DFT results

Calculations on tetragonal YPd5Al4 (P4/mmm) (-1.5% [100] uniaxial strain) with HISS yield a V/N of 15.4 Å^3/atom.
Calculations on hexagonal V4SiC3 (P6_3/mmc) with r2SCAN yield an ε2^inter(0.5 eV) of 26, an ε2^inter(0.75 eV) of 38, an ε2^inter(1 eV) of 61, an ε2^inter(1.25 eV) of 43, an ε2^inter(1.5 eV) of 28 and an ε2^inter(2 eV) of 17.
With r2SCAN, we obtain for orthorhombic ScMnNi (Imma) a PDOS(EF) of scandium 3d orbitals per eV per atom of Sc of 0.58, a PDOS(EF) of manganese 3d orbitals per eV per atom of Mn of 0.44 and a PDOS(EF) of nickel 3d orbitals per eV per atom of Ni of 0.26.
Calculations on La2RhAs2 (P63/mmc) with r²SCAN+rVV10 yield a DOS-weighted average of E − EF over occupied As 4s states of -10.26 eV, a n(As 4p) per atom summed over filled states of 3.8 and a DOS-weighted average of E − EF over occupied As 4p states of -2.33 eV.
With r2SCAN, we obtain for CaBi7Cu7TcO8Se8 (Pm) a crystallographic density Dx of 8.25 g/cm³, an E_hull (compound itself excluded from the hull) of 77 meV/atom and an atomization energy per atom of 3.77 eV atom⁻¹.
Calculations on Ca5P4 (Cmce) with r²SCAN shifted to the HSE06 gap yield a calculated onset energy in excess of the band gap Eg of 0.52 eV, an absorption threshold for vertical transitions at α = 10 μm⁻¹ of 2.80 eV, a direct absorption coefficient at 589 nm of 2.5 per μm and an ideal solar conversion efficiency of a 0.5 micron thick PV cell without phonon-assisted absorption of 17.1 %.
Calculations on orthorhombic Zr2PtCu (Amm2) with r2SCAN yield an elastic constant C11 of 224 GPa, an elastic constant C12 of 135 GPa, an elastic constant C13 of 116 GPa, an elastic constant C22 of 184 GPa, an elastic constant C23 of 109 GPa and an elastic constant C33 of 231 GPa.
Calculations on orthorhombic Au2Ni3AgIn2 (C222) with HSE06 yield a V/N of 15.5 Å^3/atom.
Calculations on rhombohedral LaCu2Ga (R-3m) with r2SCAN yield a minimum Cu–Ga interatomic distance of 2.49 Å and a minimum La–Cu interatomic distance of 2.98 Å.
Calculations on monoclinic Ag3PdF6 (P2_1/c) with HSE06 yield a largest sphere-integrated Pd moment magnitude of 0.63 μB and a largest sphere-integrated F moment magnitude of 0.10 μB.
With r2SCAN, we obtain for orthorhombic LaMg3Ag (Pnma) a n(La 5d) per atom summed over filled states of 2.7, a DOS-weighted average of E − EF over occupied La 5d states of -1.16 eV, a n(La 4f) per atom summed over filled states of 0.1, a DOS-weighted average of E − EF over occupied La 4f states of -0.81 eV, a n(Ag 4d) per atom summed over filled states of 9.8 and a DOS-weighted average of E − EF over occupied Ag 4d states of -5.40 eV.
With r²SCAN+rVV10, we obtain for Sr-terminated SrHfO3(010) with a Pt(001) overlayer (remark: this method failed a lab check: a work of adhesion's change between two substrates) a work of separation of 1.51 J m-2, a work of adhesion Wad (at most 2γ_metal) of 1.51 J m-2 and a contact angle (CA) of 113 deg.
With r2SCAN, we obtain for LiCa2Pt4Si3 (P-4m2) a magnitude of the Ca quadrupole coupling constant of 1.06 MHz and a highest Ca NQR frequency of 0.205 MHz.
With PBEsol, we obtain for trigonal Sc2Ir3Zn (P-3m1) a bulk modulus B0 of 194 GPa.
With r2SCAN, we obtain for trigonal Mg6PdAu2 (P-3m1) a resistivity × MFP, worst axis of 12.6 ×10⁻¹⁶ Ω m².
Calculations on monoclinic BaAgN (C2/m) with r²SCAN+rVV10 yield a Re(ε) at 633 nm of 0.90 and a dielectric loss factor ε″ at 633 nm wavelength of 10.